First-principles data

Formula; Space group; Case; Functional; Remark; Result
CsCl-type NiGa; -; neutral point defect V(Ga), Ga-rich limit; r²SCAN; ends as Ni on Ga's site beside a vacancy of Ni; "formation energy before geometry optimization 1.54 eV; change in net magnetisation 0.0 Bohr magnetons"
stannite-type Cu2CdSnS4; -; point defect Sn(Cu); r2SCAN with HSE06 band edges; further charges may be stable; "ε(3+/2+) − Ev 0.04 eV; Ec − ε(3+/2+) 1.02 eV; ε(2+/+) − Ev 0.23 eV; Ec − ε(2+/+) 0.84 eV; ε(+/0) − Ev 1.05 eV; Ec − ε(+/0) 0.01 eV"
magnesium tin oxide Mg6SnO8; #225; absolute temperature 300 K; r²SCAN; -; "frequency below which phonons contribute 50% of κL in 100 nm grains 123 cm⁻¹; frequency below which phonons contribute 90% of κL in 100 nm grains 330 cm⁻¹"
Ti2I2BrCl; #31; -; r2SCAN+U+rVV10; -; "valence band DOS mass 18 m_e; valence-band effective DOS at room temperature 1.9e+21 cm⁻³; splitting between the top valence band and the next same-spin band 0.00 eV"